Calculated properties

Mg3Co3(AsO4)4 (P21/c)
functional: r2SCAN+U
O 2p electron count per atom (filled states): 5.1
centroid of the occupied O 2p PDOS (E_VBM = 0): -3.09 eV

ScCoC (C2/m)
functional: r2SCAN
interband ε2 at 3 eV: 11
interband ε2 at 5 eV: 9.0

ZrTi2Ni2 (P4/mbm)
functional: r2SCAN
plasma frequency ωp: 2.72 eV
Fermi-surface rms average of vF: 2.15 ×10⁵ m/s
resistivity–mean free path product (ρλ): 16.7 ×10⁻¹⁶ Ω m²
minimum plasma frequency: 2.11 eV
maximum plasma energy ħω_p: 3.64 eV
product of resistivity and electron mean free path along the most favourable axis: 9.97 ×10⁻¹⁶ Ω m²

Fr3Ca2H7 (I4/mmm)
functional: r2SCAN
K/μ: 1.49
speed of sound (longitudinal): 2.75 km/s
S-wave velocity VS: 1.64 km/s
mean sound velocity vm: 1.81 km/s
Debye temperature θD: 191 K
κ_min: 0.42 W/m-K

C21H14ClNO (P-1)
functional: r2SCAN+rVV10
conduction-band effective mass: 6.40 m0

Ta2GaB (P63/mmc)
functional: HISS+SOC
DOS near EF (about ±0.2 eV): 0.190 states/eV per atom

CaHfPt2Al (I-4m2)
functional: PBEsol
V/N: 20.3 Å3/atom

trigonal La2O3(0001)/TeO2(110) interface
functional: r2SCAN+rVV10
W_sep: 0.526 J m⁻²
shortest film–substrate distance: 2.28 Å
interfacial dipole: 0.0811 eV